tetragonal RhMnSrP$_{2}$ (I$\bar{4}$m2) / r2SCAN meta-GGA / Bader partial charge averaged over Sr sites 1.44 e / Bader partial charge averaged over Mn sites 0.80 e / Bader partial charge averaged over Rh sites -0.39 e / Bader partial charge averaged over P sites -0.93 e
rhombohedral GeSe (R3m) / r2SCAN shifted to the HSE06 gap / calculated optical absorption onset relative to E$_{g}$ 0.29 eV / direct optical absorption onset E$_{onset}$ at 10 μm⁻¹ 1.44 eV / 589 nm absorption coefficient due to k-conserving transitions 34 per μm / η$_{max}$ of an ideal 0.5 μm thick solar cell (direct transitions only) 15.9 %
HfTi3In2C2 (P3m1) / r2SCAN meta-GGA / centroid of the occupied In 5p PDOS (E$_{F}$ = 0) -2.73 eV / n(C 2p) per atom summed over filled states 3.4 / centroid of the occupied C 2p PDOS (E$_{F}$ = 0) -3.50 eV
(11$\bar{2}$0) hexagonal AuYSi surface (P6$_{3}$mc), 10.6 Å film / r2SCAN meta-GGA / surface energy σ 1.51 J m⁻²
trigonal MoW$_{2}$S$_{6}$ (P3m1) / r2SCAN+rVV10 / ρ$_{calc}$ 6.49 g/cc
rhombohedral Sn$_{2}$MnZnO$_{6}$ (R3) / r2SCAN+U / energy separation to the next valence band of the same spin 0.04 eV
orthorhombic Cu$_{3}$Ni$_{2}$Sr (Cmcm) / r2SCAN meta-GGA / CIE 1976 lightness 79 / a* 0.00 / CIELAB b* 1 / CIE 1976 a,b chroma 1
tetragonal AlScY (I4mm) / r2SCAN meta-GGA / mean atomic volume 24.1 A^3/atom
hexagonal Ba$_{4}$Sb$_{2}$O$_{9}$ (P6$_{3}$/mmc) / r2SCAN shifted to the HSE06 gap / ordinary refractive index at 589 nm 1.88 / refractive index at 589 nm for light polarized along c 1.89
cubic Mo$_{2}$ZnO$_{4}$ (Fd$\bar{3}$m), neutral vacancy on the Mo sublattice, Mo-rich / r2SCAN+U / change in total magnetic moment 2 Bohr magnetons
monoclinic GaTlSSe (C2/m), +3% uniaxial strain along [100], other dimensions held / DFT-LDA / calculated E$_{gap}$ 0.41 eV
monoclinic LaSbO$_{4}$ (P2$_{1}$/c), Eu-for-La substitution, in the growth that favours it most / r2SCAN with HSE06 band edges / defect formation energy at the valence band maximum (q = +1) -0.58 eV / defect formation energy at the valence band maximum (q = 0) 0.28 eV / defect formation energy at the valence band maximum (q = -1) 3.80 eV / defect formation energy at the valence band maximum (q = -2) 8.96 eV
BAs(111)B on top of BaZnO$_{2}$(10$\bar{1}$0) / r2SCAN+rVV10 with HSE06 band edges / hole barrier from BAs into BaZnO$_{2}$ 3.21 eV / electron barrier from BaZnO$_{2}$ into BAs 0.99 eV
monoclinic UCeO$_{5}$ (C2/c) / r2SCAN meta-GGA / electron effective mass m* 42.00 m_e
YScP (I4/mmm) / r2SCAN meta-GGA / optical reflectivity R at 450 nm 34 % / optical reflectivity R at 550 nm 34 % / optical reflectivity R at 633 nm 38 % / optical reflectivity R at 650 nm 38 %
orthorhombic NiV$_{12}$Si$_{3}$ (Pmmm) / r2SCAN meta-GGA / d ln μ/d ln V of the magnetic moment μ 11.3 / bulk modulus 206 GPa
orthorhombic AuSr$_{2}$N (Cmcm) / r2SCAN meta-GGA / position of the reflectivity dip 440 nm / R$_{min}$ at the reflectivity dip 31 %
rhombohedral Ti$_{2}$MgCaO$_{6}$ (R3), Ag interstitial / r2SCAN, against HSE06's band edges / donor transition level below the conduction band minimum 1.11 eV / depth ΔE of the deepest defect level from the closer of E$_{c}$ and E$_{v}$ 1.91 eV
Cu2Ga2SeS3 (C2), N on S's site, site 2b at 0 0.24 0.5 / r2SCAN with HSE06 band edges (remark: further charges may be stable) / zero-phonon line for electron capture in charge state 0 1.55 eV / relaxation energy E$_{rel}$ (electron capture, initial charge 0) 0.16 eV / mean energy of the phonons coupled to electron capture by a center of charge 0 30 meV / Huang–Rhys factor (lower bound) for electron capture in the 0 charge state 5.2 / classical activation energy for non-radiative electron capture by a centre of charge 0 3.08 eV / luminescence band maximum for radiative capture of an electron by the defect with charge 0 1.39 eV
cubic ordered In$_{0.125}$Ga$_{0.875}$As (F$\bar{4}$3m) / r2SCAN meta-GGA / ε$_{∞}$ 11.99 / lowest optical phonon frequency at Γ 55 1/cm / max. Gamma-point phonon frequency (incl. LO/TO splitting) 280 1/cm / 1/ε$_{∞}$ − 1/ε_0 0.0126
KIO4 (I41/a), F on O's site / DD-RSH-CAM (remark: further charges may be stable) / trap level E$_{t}$ − E$_{v}$ (-/+) 4.46 eV / trap depth E$_{c}$ − E$_{t}$ (-/+) 3.04 eV
monoclinic Al$_{3}$Pd$_{2}$Mg$_{2}$ (C2/m) / r2SCAN meta-GGA / abs. cross section per particle volume (small sphere in water, 400–700 nm) 17 μm²/μm³ / abs. cross section per particle volume (small sphere in water, 700–1350 nm) 5.0 μm²/μm³
trigonal Ru$_{2}$Nb$_{3}$HfN$_{6}$ (P3m1) / r2SCAN+SOC / near-Fermi-level density of states (DOS, window half-width ≈ 0.4 eV) 0.529 states/eV per atom
monoclinic WAlO$_{4}$ (C2/m), N-for-O substitution, site 4i at 0.39 0 0.22, in the growth that favours it most / r2SCAN with HSE06 band edges / defect formation energy at the valence band maximum (q = +1) -0.09 eV / defect formation energy at the valence band maximum (q = 0) 1.25 eV / defect formation energy at the valence band maximum (q = -1) 2.76 eV
cuprite (Cu$_{2}$O), pair made of a vacancy on the O sublattice and a N-for-O substitution / r2SCAN meta-GGA / association energy (N$_{\mathrm{O}}^{×}$ + V$_{\mathrm{O}}^{×}$ ⇌ (N$_{\mathrm{O}}$-V$_{\mathrm{O}}$)$^{×}$, positive if bound) 0.01 eV / association energy (N$_{\mathrm{O}}$′ + V$_{\mathrm{O}}^{×}$ ⇌ (N$_{\mathrm{O}}$-V$_{\mathrm{O}}$)′, positive if bound) 0.10 eV
monoclinic PtNb$_{2}$Te$_{7}$ (C2/m) / r2SCAN+D4 / formation energy per atom -0.47 eV per atom
HfFeSi (Pnma) / r2SCAN meta-GGA / root mean square displacement (RMSD) of Si along the crystallographic a axis at 298 K 0.062 Å / root-mean-square displacement of silicon atoms along b at 298 K 0.061 Å / root-mean-square displacement of silicon along the c axis at 298 K 0.069 Å
Y2Cr4Ga3C3 (C2/c) / r2SCAN meta-GGA / DOS at the Fermi level 0.38 per eV per atom
Bi$_{2}$Al$_{4}$O$_{9}$(001)/Cu$_{3}$NbSe$_{4}$(100) stack / r2SCAN+rVV10 / minimum atom–atom distance between film and substrate 1.89 Å
monoclinic Nb$_{2}$CoMg$_{2}$O$_{8}$ (C2/c) / r2SCAN+U shifted to the HSE06 gap / refractive index along the b axis at 589 nm 2.12 / index of refraction at 589 nm along a principal axis tilted 38° from a 2.14 / index of refraction at 589 nm for light polarized 38° from the c-axis 2.18
triclinic GaAg$_{6}$Mg (P$\bar{1}$) / r2SCAN meta-GGA / mean Bader atomic volume of magnesium 6.7 Å³ / mean Bader atomic volume of silver 20.1 Å³ / mean Bader atomic volume of gallium 16.8 Å³
rhombohedral NbV$_{4}$ (R$\bar{3}$m) / r2SCAN meta-GGA / near-Fermi-level density of states (DOS, window half-width ≈ 0.2 eV) 1.624 states/eV per atom / direction-averaged ω$_{p}$ 6.077 eV / ω$_{p}$ (basal plane) 6.065 eV / directionally averaged resistivity–mean free path product 5.152 10⁻¹⁶ Ω m² / resistivity–mean free path product in the basal plane 5.067 10⁻¹⁶ Ω m² / ρλ product along [001] 5.332 10⁻¹⁶ Ω m²